Within r2SCAN meta-GGA, Ge3WN4 (P-3m1) is found to have a total spin moment per formula unit of 0.00 μB. Cr2GaN (No. 160) was studied in GAM (remark: another spin order may be lower), where its total spin moment per formula unit equals 3.67 μB. Within PBE+rVV10L, Y3Fe2 (No. 176) (remark: another spin order may be lower) is found to have a total spin moment per formula unit of 0.51 μB. Within DFT (PBE), spinel zinc thiochromite (No. 227) is found to have a total spin moment per formula unit of 0.00 μB. Within TPSS, rhombohedral MnBi2Se4 (remark: other calculations of this phase find no net moment) is found to have a total spin moment per formula unit of 5.00 μB. Within SOGGA, Ni4AgCu (No. 38) (remark: another spin order may be lower) is found to have a total spin moment per formula unit of 1.86 μB. NbMoSe3Te (No. 156) was studied in DFT-LDA, where its total spin moment per formula unit equals 0.00 μB. PtCrO2 (No. 166) was studied in DFT (PBE) (remark: not the ground state), where its total spin moment per formula unit equals 2.95 μB. Within HSE06 hybrid DFT, Ni5LiP (No. 123) (remark: doubtful: the cells may be in different spin or electronic states, so their differences needn't come from the stated change; another spin order may be lower) is found to have a total spin moment per formula unit of 1.25 μB. Mg2CdZnS4 (No. 121) was studied in HSE06 hybrid DFT, where its total spin moment per formula unit equals 0.00 μB. Within DFT-LDA, Pt2B (P63/mmc) is found to have a total spin moment per formula unit of 0.00 μB. Within DFT (PBE), Sc2Ti3C5 (No. 12) is found to have a total spin moment per formula unit of 0.00 μB. NaPd2AlO6 (No. 146) was studied in r2SCAN+rVV10, where its total spin moment per formula unit equals 0.00 μB. TaRhSn (P63mc) was studied in r2SCAN meta-GGA, where its total spin moment per formula unit equals 0.00 μB. Within r2SCAN meta-GGA, V2PdN (No. 194) is found to have a total spin moment per formula unit of 0.00 μB. Ag2HgSnTe4 (No. 121) was studied in r2SCAN meta-GGA, where its total spin moment per formula unit equals 0.00 μB.